Calculated properties

[DFT-r2SCAN] KNaS (space group Pnma): bulk modulus = 28 GPa
[DFT-r2SCAN] Na₂SnGe₂O₆(OH)₂ (space group P1̄): bulk modulus = 63 GPa
[DFT-PBEsol] TaPtTl (space group F4̄3m): bulk modulus = 172 GPa
[r2SCAN+rVV10] Se₈S (space group C2): bulk modulus = 20 GPa
[DFT-PBEsol] Sc₂Co₂Al (space group Immm): bulk modulus = 125 GPa
[r2SCAN+rVV10] Eu₃InO (space group Pm3̄m): bulk modulus = 53 GPa
[DFT-r2SCAN] scandium pyrogermanate (space group P2₁/c): bulk modulus = 142 GPa
[DFT-r2SCAN] Y₈NiSe₄S₃ (space group R3̄m): bulk modulus = 79 GPa
[MACE-MPA-0 (machine-learned potential)] ordered CsSnP₀.₅Sb₀.₅ (space group P3m1): bulk modulus = 20 GPa
[DFT-r2SCAN] FeCoAlGe (space group F4̄3m): bulk modulus = 171 GPa
[DFT-r2SCAN] Hf₂N₂Se (space group P3̄m1): bulk modulus = 168 GPa
[DFT-r2SCAN] rubidium hexafluororuthenate(V) (space group R3̄m): bulk modulus = 19 GPa